{"formula": "Ti2Au2NiCuZn2", "sg": "P-4m2", "xc": "GGA-PBEsol", "lowest zone-centre optic mode frequency (negative when imaginary) [cm⁻¹]": 16.58}
{"formula": "Mg2PH", "sg": "R-3m", "xc": "PET-MAD-S 1.6+D3(BJ) (machine-learned potential)", "lowest zone-centre optic mode frequency (negative when imaginary) [cm⁻¹]": 231.0}
{"formula": "MgCdHg3S5", "sg": "R3m", "xc": "PET-OMat-S (machine-learned potential)", "lowest zone-centre optic mode frequency (negative when imaginary) [cm⁻¹]": 21.28, "average κL at 300 K [W m-1 K-1]": 1.750, "phonon thermal conductivity perpendicular to the c-axis at 300 K [W m-1 K-1]": 2.098, "κph ∥ c at 300 K [W m-1 K-1]": 1.055, "direction-averaged lattice contribution to the thermal conductivity at 300 K with every element isotopically pure [W m-1 K-1]": 1.771}
{"formula": "Nb10CoRh", "sg": "C2/m", "case": "-1.5% biaxial strain in the (100) plane", "xc": "GGA-PBEsol", "lowest zone-centre optic mode frequency (negative when imaginary) [cm⁻¹]": 38.27}
{"formula": "SrPtTeO6", "sg": "P312", "xc": "r2SCAN+D3(BJ)", "lowest zone-centre optic mode frequency (negative when imaginary) [cm⁻¹]": 130.6, "relative permittivity εr (electronic contribution, averaged over directions)": 4.067, "directionally averaged long-wavelength refractive index": 2.017, "Δn (ne − no)": -0.389}
{"formula": "Bi3SbO2S4", "sg": "Cm", "xc": "GGA-PBEsol", "lowest zone-centre optic mode frequency (negative when imaginary) [cm⁻¹]": 44.92, "relative permittivity εr (electronic contribution, averaged over directions)": 12.26, "directionally averaged long-wavelength refractive index": 3.502}
{"formula": "ordered HfSn0.5Si0.5O4", "sg": "Imm2", "xc": "SevenNet-0+D3(BJ) (machine-learned potential)", "lowest zone-centre optic mode frequency (negative when imaginary) [cm⁻¹]": 76.99}
{"formula": "ZnSn3O4", "sg": "Pmm2", "xc": "vdW-DF-C09", "lowest zone-centre optic mode frequency (negative when imaginary) [cm⁻¹]": 67.72}
{"formula": "YGaCO", "sg": "R-3m", "case": "in the unit cell of ScGaCO", "xc": "GGA-PBEsol", "lowest zone-centre optic mode frequency (negative when imaginary) [cm⁻¹]": 77.24}
{"formula": "Cd4MgHgSe5Te", "sg": "Cm", "xc": "HSE06", "lowest zone-centre optic mode frequency (negative when imaginary) [cm⁻¹]": 26.10}
{"formula": "cubic LaFeO3", "sg": "Pm-3m", "xc": "rVV10+U", "lowest zone-centre optic mode frequency (negative when imaginary) [cm⁻¹]": -69.90}
{"formula": "omega-Nb", "case": "+3% uniaxial deformation along [1-100]", "xc": "EAM (force field)", "lowest zone-centre optic mode frequency (negative when imaginary) [cm⁻¹]": -156.2}
{"formula": "fluorite-type SrCl2", "sg": "Fm-3m", "case": "-1.6% uniaxial strain along [110]", "xc": "PBEsol+D3(BJ)", "lowest zone-centre optic mode frequency (negative when imaginary) [cm⁻¹]": 150.1}
{"formula": "KNa2PO3S", "sg": "Cm", "xc": "r²SCAN", "lowest zone-centre optic mode frequency (negative when imaginary) [cm⁻¹]": 85.31, "relative permittivity εr (electronic contribution, averaged over directions)": 2.644, "directionally averaged long-wavelength refractive index": 1.626}
{"formula": "wurtzite MgTe", "case": "under biaxial strain of -0.75% in the (0001) plane", "xc": "HSE06", "lowest zone-centre optic mode frequency (negative when imaginary) [cm⁻¹]": 40.60}
{"formula": "ordered Cd0.25Zn0.75Se0.5Te0.5", "sg": "Pm", "case": "biaxially strained by -3.6% in the (010) plane, cell otherwise fixed", "xc": "GGA-PBEsol", "lowest zone-centre optic mode frequency (negative when imaginary) [cm⁻¹]": 29.31}